Task: estimate the optB88-vdW result for Hf2TiS3Se3 in P3m1.
Answer: unit-cell volume (Z = 1) 204.8 Å³

Task: estimate the r2SCAN result for LaRhPt2 in R-3m.
Answer: unit cell volume (hexagonal axes) 679.0 Å³ and number of atoms in the cell 36

Q: What does MACE-MPA-0 (machine-learned potential) give for Nb1 Ta2 W8 in No. 12?
A: The cell volume V is 365.0 Å³ and the number of formula units Z is 2.

Q: What does r2SCAN give for Ni4 Si4 Ta3 in No. 71?
A: The conventional cell volume (Z = 2) is 285.8 Å³.

Q: What does r²SCAN+D4 give for cubic Mg2Si?
A: The cell volume V is 251.0 Å³ and the number of atoms in the cell is 12.

Task: estimate the PBE result for ordered Li2Se0.5S0.5 in No. 123.
Answer: unit-cell volume 100.9 Å³ and number of atoms in the cell 6

Task: estimate the r2SCAN result for In5P2AsSb2 in I-4m2.
Answer: cell volume 597.2 Å³, number of atoms in the cell 20 and volume per atom 29.86 Å³

Q: What does r2SCAN give for Cu1 P2 Y1 Zn1 in No. 156?
A: The volume of the conventional unit cell (Z = 1) is 88.55 Å³.

Task: estimate the r²SCAN+rVV10 result for Cu1 La8 Te7 in No. 225.
Answer: cell volume 2124 Å³ and number of formula units Z 4

Task: estimate the MACE-MPA-0 (machine-learned potential) result for As5 Ga1 In4 in No. 119.
Answer: cell volume V 570.7 Å³ and number of formula units Z 2

Task: estimate the HSE06 result for Cd1 S1 Se1 Zn1 in No. 160.
Answer: volume of the unit cell (hexagonal axes) 291.6 Å³ and number of formula units Z 3

Task: estimate the r2SCAN result for ordered Ga1.5Al0.5O3 in No. 148.
Answer: unit-cell volume (hexagonal axes, 60 atoms) 561.0 Å³